Within r2SCAN, Ba₄CaCu₂O₆(CO₃) (space group Amm2) is found to have a second-order elastic constant C11 of 158 GPa, a second-order elastic constant C12 of 42.6 GPa, a second-order elastic constant C13 of 39.0 GPa, a second-order elastic constant C22 of 179 GPa, a second-order elastic constant C23 of 40.5 GPa and a second-order elastic constant C33 of 155 GPa.
Nd₅Ir₃ (space group P4/ncc) was studied in r2SCAN, where its mean Bader atomic volume of neodymium equals 21.7 Å³ and its mean Bader atomic volume of iridium equals 32.7 Å³.
Na₃IrO₄ (space group Cmmm) (at 600 K) was studied in r2SCAN, where its median group velocity vg of the heat carriers in the most thermally resistive direction equals 2.0 km/s and its κ-weighted median phonon lifetime for transport along the least conductive direction equals 2.1 ps.
Zr₅Co₂Ga (space group I4/mcm) was studied in r2SCAN, where its Ga NQCC (absolute value) equals 22.2 MHz and its position of the highest-frequency peak in the gallium NQR spectrum equals 11.1 MHz.
Within r2SCAN, La₂CuSn (space group P2₁/m) is found to have a volume scaling exponent of the magnetic moment of 0.60 and a bulk modulus B of 52.0 GPa.
Na3InI2Cl4 (space group P-1) was studied in PBEsol, where its lowest zone-centre optic mode frequency (negative when imaginary) equals 37.31 1/cm.
LaZnSi (space group Pmmm) was studied in r2SCAN, where its Bader partial charge averaged over La sites equals 1.44 e, its Bader partial charge averaged over Zn sites equals -0.51 e and its Bader partial charge averaged over Si sites equals -0.93 e.
Within HSE06, CuBSSe (space group Cc) (at 4 GPa) is found to have an effective mass of electrons of 0.38 m₀.